Calculated properties

r2SCAN+rVV10 run on Ge(BF4)2 in C2 finished: minimum boron–fluorine bond distance d_min = 1.36 Å, minimum germanium–fluorine bond distance d_min = 2.01 Å
r2SCAN run on orthorhombic CaCoGe3 in Cmmm finished: minimum cobalt–germanium bond distance d_min = 2.30 Å, minimum calcium–germanium bond distance d_min = 3.08 Å
r2SCAN run on LaNi2Si in Cmcm finished: minimum nickel–silicon bond distance d_min = 2.31 Å, minimum lanthanum–nickel bond distance d_min = 3.02 Å
r2SCAN run on K3AgMo2O8 in P-3m1 finished: minimum molybdenum–oxygen bond distance d_min = 1.76 Å, minimum silver–oxygen bond distance d_min = 2.42 Å, minimum potassium–oxygen bond distance d_min = 2.54 Å
r2SCAN+rVV10 run on orthorhombic C5H8N2O2 in Pnma finished: minimum hydrogen–oxygen bond distance d_min = 0.98 Å, minimum hydrogen–nitrogen bond distance d_min = 1.04 Å, minimum carbon–hydrogen bond distance d_min = 1.08 Å, minimum carbon–oxygen bond distance d_min = 1.26 Å, minimum carbon–nitrogen bond distance d_min = 1.31 Å
r2SCAN run on orthorhombic Y3PtCu3 in Imm2 finished: nearest-neighbour spacing d(Cu–Cu) = 2.48 Å, minimum platinum–copper bond distance d_min = 2.48 Å, minimum yttrium–copper bond distance d_min = 2.81 Å, minimum yttrium–platinum bond distance d_min = 2.85 Å
r2SCAN+rVV10 run on triclinic C10H18N2O7Zn in P-1 finished: minimum hydrogen–oxygen bond distance d_min = 0.98 Å, minimum nitrogen–hydrogen bond distance d_min = 1.02 Å, minimum hydrogen–carbon bond distance d_min = 1.08 Å, minimum carbon–oxygen bond distance d_min = 1.25 Å, nearest-neighbour spacing d(C–C) = 1.38 Å, minimum zinc–oxygen bond distance d_min = 1.99 Å
r2SCAN+rVV10 run on monoclinic RbFeCrTe3 in P2_1/m finished: minimum iron–tellurium bond distance d_min = 2.61 Å, minimum chromium–tellurium bond distance d_min = 2.73 Å, minimum rubidium–tellurium bond distance d_min = 3.60 Å
r2SCAN+rVV10 run on CeTeCl in Pnma finished: minimum cerium–chlorine bond distance d_min = 2.97 Å, minimum cerium–tellurium bond distance d_min = 3.27 Å
r2SCAN run on rhombohedral Ca7Al10 in R-3m finished: nearest-neighbour spacing d(Al–Al) = 2.71 Å, minimum calcium–aluminum bond distance d_min = 3.09 Å
r2SCAN run on trigonal KCoCdH6 in P312 finished: minimum cobalt–hydrogen bond distance d_min = 1.54 Å, minimum cadmium–hydrogen bond distance d_min = 2.04 Å, minimum potassium–hydrogen bond distance d_min = 2.55 Å
r2SCAN+rVV10 run on orthorhombic KNa2BS3 in Pmmn finished: minimum boron–sulfur bond distance d_min = 1.81 Å, minimum sodium–sulfur bond distance d_min = 2.75 Å, minimum potassium–sulfur bond distance d_min = 3.30 Å
r2SCAN run on hexagonal Ti5SiSb3 in P6_3/mcm finished: minimum titanium–silicon bond distance d_min = 2.53 Å, nearest-neighbour spacing d(Ti–Ti) = 2.74 Å, minimum titanium–antimony bond distance d_min = 2.82 Å
r2SCAN run on trigonal Cs3NaPu2O9 in P-3m1 finished: minimum plutonium–oxygen bond distance d_min = 1.92 Å, minimum sodium–oxygen bond distance d_min = 2.59 Å, minimum cesium–oxygen bond distance d_min = 3.07 Å
r2SCAN run on Ti5Ge4 in Pnma finished: minimum titanium–germanium bond distance d_min = 2.52 Å, nearest-neighbour spacing d(Ge–Ge) = 2.53 Å
r2SCAN+rVV10 run on monoclinic ZrSnS4 in C2/m finished: minimum tin–sulfur bond distance d_min = 2.56 Å, minimum zirconium–sulfur bond distance d_min = 2.56 Å
r2SCAN run on tetragonal NpIr2Si2 in P4/nmm finished: minimum iridium–silicon bond distance d_min = 2.38 Å, minimum neptunium–iridium bond distance d_min = 3.14 Å
r2SCAN run on orthorhombic YMg14Sn in Amm2 finished: nearest-neighbour spacing d(Mg–Mg) = 3.11 Å, minimum magnesium–tin bond distance d_min = 3.15 Å, minimum yttrium–tin bond distance d_min = 3.16 Å
r2SCAN run on monoclinic Y2Sc4Au3C3 in C2/c finished: minimum scandium–carbon bond distance d_min = 2.28 Å, minimum yttrium–carbon bond distance d_min = 2.51 Å, minimum scandium–gold bond distance d_min = 2.87 Å
r2SCAN run on ScZrNS in R3m finished: minimum zirconium–nitrogen bond distance d_min = 2.26 Å, minimum scandium–nitrogen bond distance d_min = 2.30 Å, minimum zirconium–sulfur bond distance d_min = 2.65 Å
r2SCAN+rVV10 run on K6Pd3Br4Cl8 in Amm2 finished: minimum palladium–chlorine bond distance d_min = 2.31 Å, minimum palladium–bromine bond distance d_min = 2.44 Å, minimum potassium–chlorine bond distance d_min = 3.17 Å
r2SCAN+rVV10 run on trigonal FrK2At3 in P-3m1 finished: minimum potassium–astatine bond distance d_min = 3.61 Å, minimum francium–astatine bond distance d_min = 3.95 Å
r2SCAN run on K2PO2N in Cmcm finished: minimum phosphorus–oxygen bond distance d_min = 1.55 Å, minimum phosphorus–nitrogen bond distance d_min = 1.61 Å, minimum potassium–oxygen bond distance d_min = 2.67 Å
r2SCAN+rVV10 run on monoclinic C7H4BrNO3 in P2_1/c finished: minimum carbon–hydrogen bond distance d_min = 1.08 Å, minimum carbon–oxygen bond distance d_min = 1.22 Å, minimum oxygen–nitrogen bond distance d_min = 1.22 Å, nearest-neighbour spacing d(C–C) = 1.38 Å, minimum carbon–bromine bond distance d_min = 1.89 Å